{"formula": "In₉Mg₁₁Rh₄", "sg": "Cmmm, No. 65", "xc": "r2SCAN meta-GGA", "net magnetic moment [μB per formula unit]": 0.00}
{"formula": "Cs₂I₈Sr₃", "sg": "R3̄m, No. 166", "xc": "r2SCAN meta-GGA", "net magnetic moment [μB per formula unit]": 0.00}
{"formula": "AgF₆GaPd", "sg": "P4₂nm, No. 102", "xc": "r2SCAN meta-GGA", "net magnetic moment [μB per formula unit]": 0.00}
{"formula": "InAlO2", "sg": "Pna21", "xc": "r2SCAN meta-GGA", "net magnetic moment [μB per formula unit]": 0.00}
{"formula": "BaCoMnS4", "sg": "I-4", "xc": "r2SCAN meta-GGA", "net magnetic moment [μB per formula unit]": 0.00}
{"formula": "ferric selenite", "sg": "P6₃/m, No. 176", "xc": "DFT (PBE)", "remark": "in its own antiferromagnetic order", "net magnetic moment [μB per formula unit]": 0.00}
{"formula": "NiPt₂Y", "sg": "P4/mmm, No. 123", "xc": "DFT-LDA", "net magnetic moment [μB per formula unit]": 0.15}
{"formula": "AgF₄Tl", "sg": "P2₁/c, No. 14", "xc": "r2SCAN meta-GGA", "net magnetic moment [μB per formula unit]": 0.00}